According to r²SCAN, orthorhombic Ta3B3N in Cmcm has a V/N of 10.1 A^3/atom.
At the r²SCAN level, orthorhombic Ga20Zn5O2N22 in Imm2 shows a V/N of 12.5 A^3/atom.
According to WC, Mg4HfGeO8 in F-43m has a V/N of 10.9 A^3/atom.
According to r2SCAN+SOC, rhombohedral Mg3RbCs2H9 in R-3m (-3% uniaxial strain along [11-20]) has a V/N of 15.8 A^3/atom.